DFT results

Compound  Space group  Theory  Result  measured
Sr2NCl  R-3m  PET-OMAD-S (machine-learned potential)  lowest optical phonon frequency at Γ (imaginary shown as negative) 107.1 cm-1; average linear thermal expansion coefficient at room temperature 17.65 10⁻⁶/K; linear thermal expansion coefficient perpendicular to the c axis at room temperature 13.43 10⁻⁶/K; linear thermal expansion coefficient parallel to the c axis at room temperature 26.09 10⁻⁶/K; mode-averaged Grüneisen parameter at room temperature 1.558; constant-pressure heat capacity at room temperature 95.20 J/(mol K)  -
HgZn2SSe2  I-4m2  DFT-PBEsol  lowest optical phonon frequency at Γ (imaginary shown as negative) 29.64 cm-1; average linear thermal expansion coefficient at room temperature 5.723 10⁻⁶/K; mode-averaged Grüneisen parameter at room temperature 0.651; constant-pressure heat capacity at room temperature 141.90 J/(mol K); standard entropy at 298.15 K 232.14 J/(mol K)  -
chalcopyrite CuGaSe2  I-42d  DFT-PBEsol  lowest optical phonon frequency at Γ (imaginary shown as negative) 63.89 cm-1; average linear thermal expansion coefficient at room temperature 7.689 10⁻⁶/K; mode-averaged Grüneisen parameter at room temperature 0.898; constant-pressure heat capacity at room temperature 95.00 J/(mol K); standard entropy at 298.15 K 144.84 J/(mol K)  linear thermal expansion coefficient = 13 10⁻⁶/K (chalcopyrite, along a)
rhombohedral Ni3Se2  R32  DFT-PBEsol  lowest optical phonon frequency at Γ (imaginary shown as negative) 158.1 cm-1; average linear thermal expansion coefficient at room temperature 10.71 10⁻⁶/K; mode-averaged Grüneisen parameter at room temperature 1.489; constant-pressure heat capacity at room temperature 118.80 J/(mol K); standard entropy at 298.15 K 149.05 J/(mol K)  -